Simulation summary

According to GGA-PBEsol, copper aluminum telluride [I4̄2d, No. 122] (under biaxial strain of +1.5% in the (100) plane) has a lowest optical-branch frequency at the BZ center (negative for an imaginary mode) of 58.49 cm-1. According to r²SCAN, TlLiCa₃O₄ [Cm, No. 8] has a lowest optical-branch frequency at the BZ center (negative for an imaginary mode) of 36.94 cm-1, a mean clamped-ion dielectric constant of 4.161 and a long-wavelength index of refraction (isotropic average) of 2.040. At the HSE06 level, LuRuIn₅ [P4/mmm, No. 123] shows a lowest optical-branch frequency at the BZ center (negative for an imaginary mode) of 73.62 cm-1. According to GGA-PBEsol, Be2Zn3Se5 [R3m] has a lowest optical-branch frequency at the BZ center (negative for an imaginary mode) of 41.02 cm-1. According to GGA-PBEsol, Cs2ZnF5 [P4/mmm] (+2% biaxial strain in the (001) plane) has a lowest optical-branch frequency at the BZ center (negative for an imaginary mode) of 48.91 cm-1. At the r²SCAN level, L12 TiIr₃ shows a lowest optical-branch frequency at the BZ center (negative for an imaginary mode) of 129.7 cm-1. At the r²SCAN level, Mn₈Si [I4/mmm, No. 139] shows a lowest optical-branch frequency at the BZ center (negative for an imaginary mode) of 109.4 cm-1. At the rVV10 level, TaPt₂S₃Se₃ [P3m1, No. 156] (-1.6% axial strain in the [11̄00] direction) shows a lowest optical-branch frequency at the BZ center (negative for an imaginary mode) of 21.79 cm-1. According to SevenNet-0 (machine-learned potential), CdHg₂S₃ [Cc, No. 9] has a lowest optical-branch frequency at the BZ center (negative for an imaginary mode) of 14.41 cm-1. According to PET-OMat-S (machine-learned potential), SnPb3STeSe2 [Pmm2] (+2% uniaxial strain along [100]) has a lowest optical-branch frequency at the BZ center (negative for an imaginary mode) of -41.81 cm-1. At the rVV10 level, NbWSe₄ [Cm, No. 8] (cell parameters taken from NbWTe₄) shows a lowest optical-branch frequency at the BZ center (negative for an imaginary mode) of -35.21 cm-1. According to r²SCAN, Fe2CuAl3 [P4/mmm] (-1.5% uniaxial strain along [110]) has a lowest optical-branch frequency at the BZ center (negative for an imaginary mode) of 151.8 cm-1. According to r²SCAN, B19 TiPt [Pmma] (-2% biaxial strain in the (001) plane) has a lowest optical-branch frequency at the BZ center (negative for an imaginary mode) of 72.06 cm-1. According to GGA-PBEsol, AuAg₄ [I4/m, No. 87] (under 5 GPa) has a lowest optical-branch frequency at the BZ center (negative for an imaginary mode) of 101.8 cm-1. At the r²SCAN level, RbCdInBr6 [P312] (on the lattice of RbCdInCl6) shows a lowest optical-branch frequency at the BZ center (negative for an imaginary mode) of 30.15 cm-1, a mean clamped-ion dielectric constant of 3.319, a long-wavelength index of refraction (isotropic average) of 1.822 and a linear birefringence (e-ray index minus o-ray index) of -0.110. At the PET-MAD-S 1.6 (machine-learned potential) level, In2Ga2Sb3As [P3m1] shows a lowest optical-branch frequency at the BZ center (negative for an imaginary mode) of 32.16 cm-1. According to PET-MAD-S 1.6 (machine-learned potential), cristobalite-type boron arsenate (under biaxial strain of -1.2% in the (110) plane) has a lowest optical-branch frequency at the BZ center (negative for an imaginary mode) of 214.1 cm-1, a lattice thermal conductivity at room temperature, averaged over x, y and z of 41.09 W/mK, a lattice thermal conductivity κ_⊥ (normal to c) at room temperature of 43.52 W/mK, a lattice thermal conductivity κ_L along c at room temperature of 36.22 W/mK and a Tr(κ_L)/3 at room temperature with zero isotopic mass variance of 41.22 W/mK. At the SevenNet-l3i5 (machine-learned potential) level, MoFe2ScN [P4/mmm] (remark: not the ground state) shows a lowest optical-branch frequency at the BZ center (negative for an imaginary mode) of -224.0 cm-1. At the r²SCAN level, Rb₂PdF₃Cl [Amm2, No. 38] shows a lowest optical-branch frequency at the BZ center (negative for an imaginary mode) of 69.44 cm-1. According to HSE06, Al₄NP₂Bi [Pmm2, No. 25] has a lowest optical-branch frequency at the BZ center (negative for an imaginary mode) of 40.17 cm-1. According to GGA-PBEsol, BaScF₅ [P4/mmm, No. 123] has a lowest optical-branch frequency at the BZ center (negative for an imaginary mode) of 91.95 cm-1, a mean clamped-ion dielectric constant of 2.966, a long-wavelength index of refraction (isotropic average) of 1.722 and a linear birefringence (e-ray index minus o-ray index) of -0.050. According to r2SCAN+D3(BJ), NbPtS₃Se [P3m1, No. 156] has a lowest optical-branch frequency at the BZ center (negative for an imaginary mode) of 18.43 cm-1. At the MACE-MPA-0+D3(BJ) (machine-learned potential) level, HfSn₂S₆ [R3̄, No. 148] shows a lowest optical-branch frequency at the BZ center (negative for an imaginary mode) of 61.24 cm-1. According to r²SCAN, Ca₆SnO₈ [Fm3̄m, No. 225] has a lowest optical-branch frequency at the BZ center (negative for an imaginary mode) of 127.9 cm-1, a lattice thermal conductivity at room temperature, averaged over x, y and z of 8.619 W/mK and a Tr(κ_L)/3 at room temperature with zero isotopic mass variance of 8.732 W/mK.